{"formula": "MgCdGe", "sg": "F-43m", "case": "+2.25% uniaxial strain along [111]", "xc": "hybrid DFT (HSE06)", "calculated energy band gap [eV]": 0.00}
{"formula": "BaAl2P2", "sg": "P21/c", "case": "holes", "xc": "r2SCAN + SOC", "remark": "The undoped crystal's own electrons and holes change the coefficient by 10 μV/K or more up to 10¹⁸ per cm³ at 900 K, and the second set's often at heavier doping and lower temperature too. Those values hang on the gap, and on giving electrons and holes the same relaxation time. r2SCAN usually makes a gap too narrow. HSE06 gives these bands a gap of 1.56 eV", "peak relaxation-time-normalized power factor at 600 K [×10¹⁰ W/(m K² s)]": 19, "peak relaxation-time-normalized power factor at 900 K [×10¹⁰ W/(m K² s)]": 25}
{"formula": "SrH2S4", "sg": "No. 14", "xc": "rev-vdW-DF2", "magnetic moment [μ_B/atom]": 0.00}
{"formula": "LaSi on Si(001), with segregated Ti", "xc": "r2SCAN with HSE06 band edges", "remark": "this method failed its lab check", "n-type SBH [eV]": 0.25, "p-type SBH [eV]": 0.87}
{"formula": "BaDy2CoO5", "sg": "Immm", "xc": "r2SCAN+U", "remark": "4f levels left out", "convex hull distance ΔE_hull [meV/atom]": 12, "volumetric mass density [g cm⁻³]": 8.05, "M_tot (excl. 4f) [μB per formula unit]": 0.00}
{"formula": "Li2Mg2TlGaO6", "sg": "No. 5", "xc": "DFT (r2SCAN)", "formation energy per atom [eV per atom]": -2.08}
{"formula": "amorphous LaAlO3", "case": "Te on Al's site", "xc": "hybrid DFT (HSE06)", "remark": "this method failed its lab check; a learned potential made the glass", "site-to-site spread (1σ) of the (+3/+2) transition level above the valence band maximum [eV]": 0.77, "site-to-site spread (1σ) of the (+2/+1) transition level above the valence band maximum [eV]": 0.23, "site-to-site spread (1σ) of the (+1/0) transition level above the valence band maximum [eV]": 0.24, "site-to-site spread (1σ) of the (+3/+1) transition level above the valence band maximum [eV]": 0.41}
{"formula": "Sr2N2S", "sg": "C2/c", "xc": "hybrid DFT (HSE06)", "maximum absolute local magnetic moment on N (atomic-sphere integration) [μB]": 0.29}
{"formula": "amorphous copper-lanthanum (75 at.% Cu and 25 at.% La)", "xc": "DFT (r2SCAN)", "remark": "a learned potential made the glass; not converged", "thermoelectric power at 300 K [uV/K]": 0.1}
{"formula": "hexagonal Mn3Ge", "sg": "P63/mmc", "case": "+1.6% biaxial strain in the (0001) plane", "xc": "DFT-PBEsol", "remark": "without LO-TO splitting", "highest-frequency Γ mode without LO–TO splitting [cm^-1]": 314}
{"formula": "Ti4WC4", "sg": "No. 87", "xc": "DFT (r2SCAN)", "remark": "without LO-TO splitting", "highest-frequency Γ mode without LO–TO splitting [cm^-1]": 704}
{"formula": "Ag6ThBr12", "sg": "No. 148", "xc": "r2SCAN+rVV10", "nearest-neighbour Ag–Br distance [angstrom]": 2.67, "nearest-neighbour Th–Br distance [angstrom]": 2.83}
{"formula": "Ca3Ag2Al7", "sg": "No. 166", "xc": "DFT (r2SCAN)", "bulk elastic modulus [GPa]": 69}
{"formula": "SrPtGe3", "sg": "No. 107", "xc": "DFT (r2SCAN)", "pressure dependence ∂νi/∂P of the highest-frequency vibration [cm-1/GPa]": 4.2, "−d ln ω_max/d ln V": 1.65, "minimum mode Grüneisen parameter for frequencies at or above 50 cm-1": 1.2, "incompressibility [GPa]": 89}
{"formula": "TiTaC2", "sg": "No. 123", "case": "at 300 K", "xc": "DFT (r2SCAN)", "remark": "metallic, and in good metals electrons carry most of the heat; the lattice part leaves out scattering by electrons, so may be too high", "electronic thermal conductivity from the Wiedemann–Franz law at 300 K [W m⁻¹ K⁻¹]": 49, "phononic part of the thermal conductivity for heat flow along the crystallographic a axis [W m⁻¹ K⁻¹]": 40, "κL,b [W m⁻¹ K⁻¹]": 40, "lattice part of the thermal conductivity along c [W m⁻¹ K⁻¹]": 25}
{"formula": "Pd12Au3Sn", "sg": "P4/mmm", "xc": "DFT (r2SCAN)", "imaginary part of the interband dielectric function at 0.5 eV": 87, "imaginary part of the interband dielectric function at 0.75 eV": 55, "imaginary part of the interband dielectric function at 1 eV": 40, "imaginary part of the interband dielectric function at 1.25 eV": 30, "imaginary part of the interband dielectric function at 1.5 eV": 25, "imaginary part of the interband dielectric function at 2 eV": 17}
{"formula": "L21 Co2VSi", "xc": "DFT (r2SCAN)", "volume magnetization μ0M [T]": 0.78, "spin polarisation at the Fermi level [%]": 100}
{"formula": "AgBO2", "sg": "I-42d", "case": "at 300 K", "xc": "DFT (r2SCAN)", "cutoff frequency for 50% of the phonon heat transport [cm^-1]": 75, "cutoff frequency for 90% of the phonon heat transport [cm^-1]": 394}
{"formula": "Ca2MgN", "sg": "No. 166", "xc": "DFT (r2SCAN)", "elastic shear modulus [GPa]": 17.9, "Young's modulus of elasticity [GPa]": 46.1, "negative ratio of transverse to axial strain": 0.29, "volumetric mass density [g cm⁻³]": 2.05, "bulk modulus [GPa]": 35.7, "universal anisotropy index A^U": 3.5}
{"formula": "chromium pentafluoride", "sg": "No. 57", "xc": "r2SCAN+U+rVV10", "vib. free energy (50 K) [meV/atom]": 64, "vib. free energy (100 K) [meV/atom]": 61, "vib. free energy (200 K) [meV/atom]": 48, "vib. free energy (298 K) [meV/atom]": 28, "vib. free energy (600 K) [meV/atom]": -72, "vib. free energy (1000 K) [meV/atom]": -258}
{"formula": "Sn7Ge6Pb3", "sg": "No. 6", "xc": "hybrid DFT (HSE06)", "formation energy per atom [eV per atom]": 0.11}
{"formula": "strontium gallium tantalate", "sg": "No. 12", "case": "at 300 K", "xc": "DFT (r2SCAN)", "third-order anharmonic force in classically sampled thermal configurations as a percent of the harmonic force": 14, "four-phonon share of heat-carrying phonon scattering in per cent": 16, "coherences' conductivity κC as a percentage of total lattice thermal conductivity": 12}
{"formula": "Cr3Mn", "sg": "No. 123", "xc": "DFT (r2SCAN)", "Cr 3d electron count per atom (filled states)": 5.1, "mean energy of the filled chromium 3d states measured from the Fermi level [eV]": -2.76, "Mn 3d electron count per atom (filled states)": 5.6, "mean energy of the filled manganese 3d states measured from the Fermi level [eV]": -3.59}
{"formula": "tetragonal TlS", "sg": "I4/mcm", "xc": "r2SCAN + SOC", "remark": "The undoped crystal's own electrons and holes change the coefficient by 10 μV/K or more up to 10¹⁸ per cm³ at 600 K and up to 10¹⁹ at 900 K, and the second set's often at heavier doping and lower temperature too. Those values, of which some even have their sign reversed, hang on the gap, and on giving electrons and holes the same relaxation time. r2SCAN usually makes a gap too narrow. HSE06 gives these bands a gap of 1.04 eV", "intrinsic Seebeck coefficient at 300 K with DOS scattering [uV/K]": 58, "intrinsic Seebeck coefficient at 600 K with DOS scattering [uV/K]": 58, "intrinsic Seebeck coefficient at 900 K with DOS scattering [uV/K]": 67}
{"formula": "Mg5Au4Zn2", "sg": "C2/m", "xc": "DFT (r2SCAN)", "calculated energy band gap [eV]": 0.00}
{"formula": "Li5PS", "sg": "P4/mmm", "case": "+0.8% uniaxial strain along [001]", "xc": "DFT-PBEsol", "static relative permittivity": 14.6}
{"formula": "AuSn", "sg": "Pnma", "case": "(001) surface, 8.3 Å film", "xc": "DFT-PBEsol", "WF [eV]": 4.49}
{"formula": "calcium carbide", "sg": "No. 139", "case": "N_{C}, in the growth that favours it most", "xc": "r2SCAN with HSE06 band edges", "defect formation energy with EF halfway between the VBM and CBM [eV]": -1.21}
{"formula": "SnTaO3", "sg": "No. 5", "case": "Va_{O}, site 4c at 0.05 0.33 0.33, in the growth that favours it most", "xc": "r2SCAN with HSE06 band edges", "formation energy in the +2 charge state with the Fermi level at the valence band maximum [eV]": 0.18, "formation energy in the +1 charge state with the Fermi level at the valence band maximum [eV]": 0.24, "formation energy in the 0 charge state with the Fermi level at the valence band maximum [eV]": 0.30}
{"formula": "Y2NiIn8", "sg": "P4/mmm", "case": "(113) surface, no spin", "xc": "DFT (r2SCAN)", "surface energy [J m⁻²]": 0.70}
{"formula": "HfTaSi", "sg": "No. 62", "xc": "DFT (r2SCAN)", "reflectance R at λ = 589 nm [%]": 50.55, "n at 589 nm": 3.463, "n at 193 nm": 2.017}
{"formula": "Sr2WO5", "sg": "No. 15", "xc": "DFT (r2SCAN)", "conduction-band effective mass [m_0]": 1.00}